First-principles data

DFT-r2SCAN predicts that fluorite-type PrH2 has a mean atoms-in-molecules (AIM) charge on Pr of 1.61 e and a mean atoms-in-molecules (AIM) charge on H of -0.80 e.
DFT-r2SCAN gives Ga2Au2ZrCa (space group P-6m2) a mean atoms-in-molecules (AIM) charge on Ca of 1.46 e, a mean atoms-in-molecules (AIM) charge on Zr of 1.62 e, a mean atoms-in-molecules (AIM) charge on Au of -1.35 e and a mean atoms-in-molecules (AIM) charge on Ga of -0.19 e.
DFT-r2SCAN predicts that HfAg2F6 (space group C2/c) has a mean atoms-in-molecules (AIM) charge on Ag of 0.82 e, a mean atoms-in-molecules (AIM) charge on Hf of 2.91 e and a mean atoms-in-molecules (AIM) charge on F of -0.76 e.
DFT-r2SCAN predicts that Al3Ti4Y2C3 (space group C2/c) has a mean atoms-in-molecules (AIM) charge on Y of 1.67 e, a mean atoms-in-molecules (AIM) charge on Ti of 1.45 e, a mean atoms-in-molecules (AIM) charge on Al of -0.99 e and a mean atoms-in-molecules (AIM) charge on C of -2.06 e.
DFT-r2SCAN predicts that WSb2O6 (space group P-1) has a mean atoms-in-molecules (AIM) charge on W of 3.14 e, a mean atoms-in-molecules (AIM) charge on Sb of 2.03 e and a mean atoms-in-molecules (AIM) charge on O of -1.20 e.
DFT-r2SCAN predicts that FrCm(SeO4)2 (space group P-3) has a mean atoms-in-molecules (AIM) charge on Fr of 0.94 e, an average Bader charge of Cm of 2.30 e, a mean atoms-in-molecules (AIM) charge on Se of 3.00 e and a mean atoms-in-molecules (AIM) charge on O of -1.16 e.
DFT-r2SCAN gives HfZrRh2Cu2In2 (space group P-4m2) a mean atoms-in-molecules (AIM) charge on Hf of 1.63 e, a mean atoms-in-molecules (AIM) charge on Zr of 1.59 e, a mean atoms-in-molecules (AIM) charge on Rh of -1.36 e, a mean atoms-in-molecules (AIM) charge on Cu of -0.45 e and a mean atoms-in-molecules (AIM) charge on In of 0.20 e.
DFT-r2SCAN gives W2CoNi6 (space group C2/m) a mean atoms-in-molecules (AIM) charge on W of 0.74 e, a mean atoms-in-molecules (AIM) charge on Co of -0.20 e and a mean atoms-in-molecules (AIM) charge on Ni of -0.22 e.